Calculated properties

Compound, Space group, Theory, Result
orthorhombic LiCuHfSe₃, Pnma, DFT (r2SCAN), volume of the unit cell (24 atoms) 495.6 Å³
tetragonal VRhIn, P4/nmm, DFT-PBEsol, volume of the unit cell 96.69 Å³; number of formula units Z 2
tetragonal KNaH₂, P4/mmm, optB88-vdW, volume of the unit cell (4 atoms) 74.13 Å³
monoclinic K₄Cu₃NiS₅, Pm, DFT (r2SCAN), volume of the unit cell (26 atoms) 737.1 Å³; volume per atom 28.35 Å³
rhombohedral barium hexafluorogermanate, R-3m, PET-MAD-S 1.6 (machine-learned potential), volume of the unit cell (hexagonal axes) 332.0 Å³; number of formula units Z 3
orthorhombic LiSrNb₂O₆, Cmmm, MACE-MPA-0 (machine-learned potential), volume of the unit cell (Z = 2) 256.4 Å³
orthorhombic K₂MgI₄, Cmmm, DFT-PBEsol, volume of the unit cell (14 atoms) 629.1 Å³
KCaYSe3, P21/m, r²SCAN+rVV10, volume of the unit cell 334.1 Å³; number of formula units Z 2; volume per atom 27.84 Å³
berlinite (aluminum phosphate), -, PET-OMat-S (machine-learned potential), volume of the unit cell 246.4 Å³; number of atoms in the cell 18
germanium-I, -, DFT (LDA), volume of the unit cell 174.8 Å³; number of atoms in the cell 8
tetragonal MoNiAl₂, P4/mmm, DFT (r2SCAN), volume of the unit cell 54.02 Å³; number of atoms in the cell 4
dhcp aluminum, -, optB88-vdW, volume of the unit cell 68.64 Å³; number of atoms in the cell 4; volume per atom 17.16 Å³
ZrNb3CN3, Amm2, DFT (r2SCAN), volume of the unit cell (Z = 2) 180.6 Å³; volume per atom 11.29 Å³
cubic tin disulfide, Fd-3m, DFT-PBEsol, volume of the unit cell 1110 Å³; number of atoms in the cell 48
1T-TiTe2, P-3m1, rVV10, volume of the unit cell (Z = 1) 83.84 Å³
tetragonal lead(II) oxide, P4/nmm, DFT-PBE, volume of the unit cell (4 atoms) 92.44 Å³
monoclinic Ag₂Sn₃Se₄, C2/m, r²SCAN+rVV10, volume of the unit cell 444.2 Å³; number of formula units Z 2
monoclinic Ba₂Pd₆AlSn, C2/m, DFT (r2SCAN), volume of the unit cell (20 atoms) 460.0 Å³
tetragonal Ti₂WAl₉, P4/mmm, DFT-PBEsol, volume of the unit cell (12 atoms) 183.3 Å³
NbVO5, Pmn21, DFT (r2SCAN), volume of the unit cell (14 atoms) 183.5 Å³
CuBC4N4, P-43m, r²SCAN+rVV10, volume of the unit cell (10 atoms) 154.9 Å³; volume per atom 15.49 Å³
cubic aluminum monotelluride, Fm-3m, hybrid DFT (HSE06), volume of the unit cell (8 atoms) 196.8 Å³; volume per atom 24.60 Å³
cubic Gd₃GaO, Pm-3m, DFT (r2SCAN), volume of the unit cell (5 atoms) 107.5 Å³
orthorhombic Co₅CuTi₆, Cmmm, MACE-MPA-0 (machine-learned potential), volume of the unit cell (24 atoms) 322.0 Å³; volume per atom 13.42 Å³